| Crystal | Space group | Case | Functional | Remark | ΔH_f (E_F = E_VBM + E_g/2) [eV] |
|---|---|---|---|---|---|
| Cd5OS4 | I-4m2 | F on O's site, in the growth that favours it most | r²SCAN with HSE06 band edges | further charges may be stable | -0.75 |
| MgCdTe2 | Pmn21, no. 31 | F_{Te}, site 2a at 0 0.08 0.37, in the growth that favours it most | r²SCAN+rVV10 with HSE06 band edges | - | 1.86 |
| MgCd7Te8 | F-43m, no. 216 | Al_{Mg}, in the growth that favours it most | r²SCAN+rVV10 with HSE06 band edges | further charges may be stable | -0.09 |
| ScAsS3 | Pnma, no. 62 | N_{S}, site 4c at 0.3 0.25 0.21, in the growth that favours it most | r²SCAN+rVV10 with HSE06 band edges | - | 2.59 |
| MgGeN2 | Cm, no. 8 | Ge_{Mg}, site 2a at 0 0 0, in equilibrium with the phases into which the crystal would decompose | r²SCAN with HSE06 band edges | further charges may be stable | 1.03 |
| Zr3TiO8 | I-42m, no. 121 | v_{O}, site 8i at 0.21 0.21 0.16, in the growth that favours it most | r²SCAN with HSE06 band edges | further charges may be stable | -0.84 |
| Cu2ZnSiSe4 | Pmn21, no. 31 | Al_{Si}, in the growth that favours it most | r²SCAN with HSE06 band edges | - | 0.03 |
| sulvanite-type Cu3VTe4 | - | Sm substituting for Cu, in the growth regime where the defect forms most readily | r²SCAN+rVV10 with HSE06 band edges | - | 2.52 |